B2C2Mg (space group Cmce) | DFT-r2SCAN | electronic permittivity: 8.38 | ionic permittivity: 4.39 | refractive index: 2.90 | birefringence: 0.740 | reflectance below the gap: 0.237 | electronic polarisability: 8.07 Å³ per formula unit